Simulation summary

| Crystal | Symmetry | Case | Functional | Remark | Result |
|---|---|---|---|---|---|
| CoPb | Immm, No. 71 | - | r²SCAN | - | E_f 0.1 eV/atom |
| Y2ScCSb | P4/mmm, No. 123 | - | r²SCAN | - | band center ε_5s − EF of occupied Sb states -10.35 eV; number of 5p electrons per antimony atom in filled states 3.8; band center ε_5p − EF of occupied Sb states -3.71 eV |
| CaCuF5 | P21/c, No. 14 | - | r²SCAN | - | main component Vzz of the EFG tensor at Ca 1.98 ×10²¹ V/m²; η of the EFG at Ca 0.56; absolute value of the nuclear quadrupole coupling constant of calcium 1.96 MHz; max. NQR freq. (Ca) 0.406 MHz; main component Vzz of the EFG tensor at Cu 7.00 ×10²¹ V/m²; η of the EFG at Cu 0.08 |
| Zr3Co2Rh | Cmmm | - | r²SCAN + SOC | - | orbital moment μL of Co for spins parallel to the c axis 0.053 μ_B; Co orbital magnetic moment (spin quantization axis along b) 0.052 μ_B |
| CaLa2Ni6 | P6/mmm | - | r²SCAN | - | absolute value of the nuclear quadrupole coupling constant of lanthanum 50.6 MHz; max. NQR freq. (La) 10.8 MHz; main component Vzz of the EFG tensor at Ni -1.70 ×10²¹ V/m²; η of the EFG at Ni 0.82; absolute value of the nuclear quadrupole coupling constant of nickel 6.66 MHz; max. NQR freq. (Ni) 3.69 MHz |
| Mg3CoAu2 | P4/mmm, No. 123 | - | PET-OMat-S (machine-learned potential) | - | arithmetic mean of the Voigt and Reuss shear moduli 31.38 GPa; polycrystalline Young's modulus (Hill) 83.64 GPa; elastic constant C11 107.9 GPa; elastic constant C12 63.56 GPa; elastic constant C13 77.71 GPa; elastic constant C33 96.83 GPa |
| TlZnSbCl6 | P312, No. 149 | - | r²SCAN+rVV10 | - | absolute value of the nuclear quadrupole coupling constant of chlorine 19.1 MHz; max. NQR freq. (Cl) 10.0 MHz |
| (201)-oriented orthorhombic perovskite LuCoO3 surface | - | spin polarization neglected | r²SCAN | may be polar | surface energy γ 2.0 J/m² |
| PrPS4 | I41/acd, No. 142 | - | r²SCAN | 4f levels left out | distance to the convex hull 0.0 meV atom⁻¹; density 3.36 g/cm3 |
| Ba6Ni5O15 | R32, No. 155 | 6 GPa | r²SCAN | - | net magnetization 0.1 μB per atom |
| Zn5Al3 | Cmmm, No. 65 | - | r²SCAN | - | Zn 3d partial density of states at the Fermi level per eV per Zn atom 0.011; Al 3p partial density of states at the Fermi level per eV per Al atom 0.30 |
| Pd3Cu5Au3 | Cm, No. 8 | - | r²SCAN | - | Pd 4d partial density of states at the Fermi level per eV per Pd atom 0.28; Cu 3d partial density of states at the Fermi level per eV per Cu atom 0.095; Au 5d partial density of states at the Fermi level per eV per Au atom 0.080 |
| ZrFe24Ni23 | Fmmm, No. 69 | - | PBEsol | - | modulus of rigidity 92 GPa; elastic modulus 239 GPa |
| Pt2In3 | P-3m1, No. 164 | Cr replacing In (6-fold site), 1 out of 18 | v2-sregTM | - | density of states within about 0.4 eV of the Fermi energy 0.292 states/eV per atom; spin polarisation in the vicinity of the Fermi level 15.03 %; total spin moment ms of the cell 4.018 μ_B; largest single-site spin moment (m_max) 3.558 μ_B |
| Pr3EuAl4O12 | C2, No. 5 | - | r²SCAN | - | hole effective density of states (Nv) at 300 K 2.4e+20 cm^-3; energy offset ΔE to the next same-spin valence band 0.02 eV; depth of the opposite-spin valence-band top below the VBM 0.09 eV |
| Pb3SnSe3Te | R3m, No. 160 | -3% biaxial (0001) strain at constant perpendicular cell length | r²SCAN | doubtful: differences from other cells or methods may come from unequal k-meshes, smearings or other settings; without LO-TO splitting | highest optical phonon frequency at Γ 163 1/cm |
| La3O2N | Pnma, No. 62 | - | HSE06 | - | calculated bandgap 0.0 eV |
| CsY2TlSe4 | P-6m2, No. 187 | - | TPSS | - | atomic volume 31 Å^3/atom |
| NbNi7As2 | I4/mmm, No. 139 | - | r²SCAN | - | main component Vzz of the EFG tensor at Nb 1.39 ×10²¹ V/m²; η of the EFG at Nb 0.00; absolute value of the nuclear quadrupole coupling constant of niobium 10.8 MHz; max. NQR freq. (Nb) 1.80 MHz; main component Vzz of the EFG tensor at As 2.79 ×10²¹ V/m²; η of the EFG at As 0.00 |
| CsAgPu2S4 | Cmcm, No. 63 | - | r²SCAN+rVV10 | - | number of 5p electrons per cesium atom in filled states 6.0; barycentre of the filled part of the Cs 5p band referenced to the valence band edge Ev -8.83 eV; number of 4d electrons per silver atom in filled states 9.7; barycentre of the filled part of the Ag 4d band referenced to the valence band edge Ev -4.79 eV; number of 6d electrons per plutonium atom in filled states 2.0; number of 5f electrons per plutonium atom in filled states 5.3 |
| AuO | C2/c, No. 15 | - | HSE06 + SOC | - | intrinsic conductivity per unit relaxation time (σ/τ) along the best-conducting principal axis at T = 300 K 3.4 ×10¹⁸ per Ω m s; intrinsic conductivity per unit relaxation time (σ/τ) along the best-conducting principal axis at T = 600 K 17 ×10¹⁸ per Ω m s; intrinsic conductivity per unit relaxation time (σ/τ) along the best-conducting principal axis at T = 900 K 34 ×10¹⁸ per Ω m s; intrinsic conductivity per relaxation time σ/τ at 300 K along the second most conductive axis 1.0 ×10¹⁸ per Ω m s; intrinsic conductivity per relaxation time σ/τ at 600 K along the second most conductive axis 4.8 ×10¹⁸ per Ω m s; intrinsic conductivity per relaxation time σ/τ at 900 K along the second most conductive axis 9.3 ×10¹⁸ per Ω m s |
| FrNiAlF6 | Imma, No. 74 | T/K = 600 | r²SCAN+U | - | a-axis lattice thermal conductivity 1.8 W m-1 K-1; phonon thermal conductivity along b 1.2 W m-1 K-1; lattice thermal conductivity along the c axis 1.1 W m-1 K-1 |
| BiSbTe2S | R3m | holes | HSE06 + SOC | - | thermopower at 300 K for a doping level of 1e+19 cm⁻³ 107 μV/K; thermopower at 300 K for a doping level of 1e+20 cm⁻³ 102 μV/K; thermopower at 300 K for a doping level of 1e+21 cm⁻³ 40 μV/K |
| Ba2SiPo2S2 | P21/m, No. 11 | - | r²SCAN shifted to the HSE06 gap + SOC | - | static index of refraction (electronic only) 2.62; ion-clamped dielectric constant 6.87; RI at 589 nm 3.05; long-wavelength Δn 0.329; Δn at 589 nm 0.724; direct absorption edge (α = 1 μm⁻¹) 1.56 eV |